Computed values

Calculations on monoclinic LiLa3Ti2O9 in P21/c with r2SCANh yield a cell volume (Z = 4) of 727.2 Å³. With HSE06, we obtain for monoclinic K4ThO4 in C2/m a cell volume of 379.0 Å³, a number of formula units Z of 2 and a volume per atom of 21.06 Å³. Calculations on trigonal Sn2GeSeTe2 in P-3m1 with AM05 yield a cell volume of 166.6 Å³ and a number of formula units Z of 1. Calculations on tetragonal Ba2MgPt3Ge4 in P-4m2 with r²SCAN yield a cell volume of 215.0 Å³ and a number of formula units Z of 1. Calculations on tetragonal Al4SbTe3 in I4/mmm with PET-MAD-S 1.6 (machine-learned potential) yield a cell volume (16 atoms) of 386.2 Å³. Calculations on rhombohedral AgSbTe2 in R-3m with r²SCAN yield a cell volume (hexagonal axes, 12 atoms) of 340.4 Å³ and a volume per atom of 28.37 Å³. Calculations on cubic CsI in Fm-3m with LAK yield a cell volume (Z = 4) of 466.8 Å³. Calculations on orthorhombic NbB2 in Cmmm with SevenNet-l3i5 (machine-learned potential) yield a cell volume of 56.30 Å³ and a number of formula units Z of 2. With r²SCAN, we obtain for orthorhombic CdCr2SeS3 in Imm2 a cell volume (28 atoms) of 564.8 Å³ and a volume per atom of 20.17 Å³. With MACE-MPA-0 (machine-learned potential), we obtain for hexagonal SrTaB4 in P6/mmm a cell volume of 64.22 Å³, a number of formula units Z of 1 and a volume per atom of 10.70 Å³. With PBEsol, we obtain for cubic ScZr3O in Pm-3m a cell volume (Z = 1) of 90.95 Å³. Calculations on LaGa2 in P6/mmm with HSE06 yield a cell volume of 71.94 Å³ and a number of atoms in the cell of 3.